Calculated properties

RbHgSe (rubidium mercury selenide) in Pmm2, #25 by r²SCAN -> r2SCAN band gap without spin-orbit coupling 1.84 eV
Ba2GeTe2Se2 in P21/m by r²SCAN -> r2SCAN band gap without spin-orbit coupling 1.14 eV
CCeKO₇P in P2₁, #4 by r²SCAN -> r2SCAN band gap without spin-orbit coupling 1.39 eV
CaAl₂As₂ (calcium aluminum arsenide) in R-3m, #166 by r²SCAN -> r2SCAN band gap without spin-orbit coupling 0.49 eV